Calculated properties

rhombohedral Hf1 O3 Zn1 (space group #148), (0001) facet; r²SCAN (remark: on (0001), nearest to O and Zn); r²SCAN barrier height Eb for dissociative chemisorption of gaseous H2 0.718 eV; activation barrier Ea for H2(ads) dissociation calculated with the r2SCAN functional 0.81 eV; r2SCAN transition-state energy for H2 dissociation 0.72 eV; H2 dissociated-state energy with the fragments next to each other (r2SCAN meta-GGA) 0.13 eV